Formula, Symmetry, System, Theory, Remark, Result
MgSc2Hf3N6, C2/m, -, r²SCAN, -, "CIELAB lightness L* 45; color coordinate a* 60; CIELAB b* (+ yellow, − blue) 9; chroma (C*ab) 61"
AgCuHgSiS4, I-4, conduction electrons, r²SCAN with spin–orbit coupling, "The undoped crystal's own electrons and holes change the coefficient by 10 μV/K or more up to 10¹⁸ per cm³ at 900 K, and the second set's often at heavier doping and lower temperature too. Those values hang on the gap, and on giving electrons and holes the same relaxation time. r2SCAN usually makes a gap too narrow. HSE06 gives these bands a gap of 1.45 eV", "(PF/τ)_max (300 K, abs(S) ≥ 100 μV/K) 1.7 ×10¹⁰ W/(m K² s); (PF/τ)_max (600 K, abs(S) ≥ 100 μV/K) 5.7 ×10¹⁰ W/(m K² s); (PF/τ)_max (900 K, abs(S) ≥ 100 μV/K) 30 ×10¹⁰ W/(m K² s)"
Ba2GaAl2, C2/m, -, r²SCAN, "metallic, and in good metals electrons carry most of the heat", Pugh ratio (K/G) 1.45; speed of sound (longitudinal) 3.81 km/s; transverse sound velocity 2.28 km/s; average sound velocity 2.53 km/s; Debye characteristic temperature 235 K; minimum lattice thermal conductivity 0.46 W/m·K
CuPS3, P42/mnm, +2.4% uniaxial strain along [001], GGA-PBEsol, -, lowest q = 0 optical phonon frequency ν_opt (minus sign if imaginary) 39.18 cm-1
FrHPo, Amm2, -, r²SCAN+rVV10, -, ε′(633 nm) 1.0; ε2 at 633 nm 0.25
Rh2HfSi, Cmcm, -, r²SCAN, -, elastic modulus c44 60.1 GPa; elastic modulus c55 117 GPa; elastic modulus c66 112 GPa
CsCaP, P4/nmm, -, BEEF-vdW, -, enthalpy of formation -0.83 eV per atom
ferroelectric sodium nitrite, -, -, r²SCAN, -, one-dimensional rms displacement of Na atoms at 298 K 0.144 Å; one-dimensional rms displacement of N atoms at 298 K 0.143 Å; one-dimensional rms displacement of O atoms at 298 K 0.155 Å
LiTiO(PO4), Pnma, electrons, HSE06 with spin–orbit coupling, "The electrons are so heavy that they may hop rather than move in bands, which the calculation assumes", thermopower S with 1e+18 carriers/cm³ at 900 K -890 μV K⁻¹; thermopower S with 1e+19 carriers/cm³ at 900 K -692 μV K⁻¹; thermopower S with 1e+20 carriers/cm³ at 900 K -494 μV K⁻¹; thermopower S with 1e+21 carriers/cm³ at 900 K -296 μV K⁻¹
Nb4CuGaC2, P-6m2, -, r²SCAN, -, g(EF) 0.42 per eV per atom
hexagonal dicobalt germanide, -, -, r²SCAN, -, enthalpy of formation 0.07 eV per atom
AgAu4Zn4, I4/m, -, r²SCAN, -, "unscreened plasma frequency 7.44 eV; rms Fermi velocity ⟨v_F²⟩^(1/2) 11.5 ×10⁵ m/s; interconnect figure of merit ρλ 10.8 ×10⁻¹⁶ Ω m²; min. plasma freq. 7.41 eV; ωp,max 7.45 eV; ρλ product along the best axis 10.8 ×10⁻¹⁶ Ω m²"
ScPaS3, Cmcm, -, r²SCAN, -, enthalpy of formation -2.06 eV per atom
Ga8SbAs7, F-43m, "O-on-Sb substitution, under the most favorable growth conditions for the defect", r²SCAN with HSE06 band edges, -, "formation energy (charge +1, Fermi level at VBM) 1.38 eV; formation energy (charge -1, Fermi level at VBM) 2.66 eV"
MgTi2FeIr2Ga2, P-4m2, -, r²SCAN, -, Fe spin moment magnitude (with SOC) 2.57 Bohr magnetons
Na3Ag3CuCl8, C2/m, -, r²SCAN+U, -, Cu-site Vzz -16.4 ×10²¹ V/m²; Cu quadrupolar asymmetry parameter ηQ 0.01; Cu NQCC (absolute value) 87.1 MHz; highest ν_NQR(Cu) 43.6 MHz
EuMg2, P63/mmc, -, r²SCAN, -, R(450 nm) 56 %; R(550 nm) 60 %; R(633 nm) 71 %; R(650 nm) 71 %
KGeB3, Cmcm, -, r²SCAN, -, density ρ 3.42 g/cm³; E_coh 4.67 eV per atom
Sr2PaP3, C2/m, -, r²SCAN+rVV10, -, effective mass of electrons 0.71 m₀
tricalcium tungstate, R-3, Li-on-Ca substitution, r²SCAN with HSE06 band edges, -, ZPL position for electron capture by a center of charge 0 3.28 eV; Franck–Condon shift for electron capture at charge 0 1.44 eV; mean phonon energy ħω for electron capture at q = 0 55 meV; lower limit on the Huang–Rhys factor for electron capture by a center of charge 0 26.0; classical CC-diagram barrier to nonradiative electron trapping by a defect of charge 0 0.59 eV; peak emission energy Eem for electron capture at charge 0 (if radiative) 1.85 eV
Zr5AuIn4, P4/mmm, -, r²SCAN, -, mean atomic volume 21.4 Å^3/atom
Ba2AuSb2, C2/m, -, r²SCAN+rVV10, -, mean atomic volume 34.2 Å^3/atom
NdRh2B2C, I4/mmm, "(101) surface, terminated by a half layer of Nd over Rh", r²SCAN, -, isotropic surface stress f (tensile positive) 1.7 N/m
Ni15Ti4O24, P-3m1, -, r²SCAN+U, -, mean atomic volume 10.1 Å^3/atom
"Se-Ge-Si-Te glass (17 at.% Ge, 14 at.% Si and 12 at.% Te, balance Se)", -, -, r²SCAN+rVV10, a learned potential made the glass, average Born dynamical charge of germanium 2.27 e; average Born dynamical charge of selenium -1.21 e; average Born dynamical charge of silicon 2.32 e; average Born dynamical charge of tellurium -0.08 e
ZrTa(PO4)3, R3c, -, HSE, -, computed energy gap 5.51 eV
TiNi5Ge, Immm, -, r²SCAN, -, mean atomic volume 11.4 Å^3/atom
alumotantite (aluminum tantalate), -, -, r²SCAN, -, pressure dependence ∂νi/∂P of the highest-frequency vibration 4.2 cm-1/GPa; Gruneisen parameter of the highest phonon mode 1.28; lowest Grüneisen parameter among modes from 50 cm-1 upward -0.77; K 262 GPa
BABF, P63/m, -, r²SCAN, -, Ba-site Vzz -2.51 ×10²¹ V/m²; Ba quadrupolar asymmetry parameter ηQ 0.00; Ba NQCC (absolute value) 14.3 MHz; highest ν_NQR(Ba) 7.17 MHz; Al-site Vzz 1.55 ×10²¹ V/m²; Al quadrupolar asymmetry parameter ηQ 0.00
LuRu3B2, P6/mmm, -, r²SCAN, -, "electron occupation of the 5d subshell per lutetium atom 2.0; lutetium 5d band centre (filled states only, Fermi level at zero) -2.48 eV; electron occupation of the 4f subshell per lutetium atom 14; lutetium 4f band centre (filled states only, Fermi level at zero) -4.48 eV; electron occupation of the 4d subshell per ruthenium atom 7.2; ruthenium 4d band centre (filled states only, Fermi level at zero) -2.71 eV"
ScMg2Pd2Zn, Pmc21, -, r²SCAN, -, "unscreened plasma frequency 4.55 eV; rms Fermi velocity ⟨v_F²⟩^(1/2) 5.23 ×10⁵ m/s; interconnect figure of merit ρλ 13.7 ×10⁻¹⁶ Ω m²; min. plasma freq. 4.21 eV; ωp,max 5.11 eV; ρλ product along the best axis 10.0 ×10⁻¹⁶ Ω m²"
P-3m1 Ta2C(01-11) on Pnma SrHfO3(010), -, -, r²SCAN+rVV10, this method failed a lab check: work of separation, work of separation W_sep 2.05 J/m^2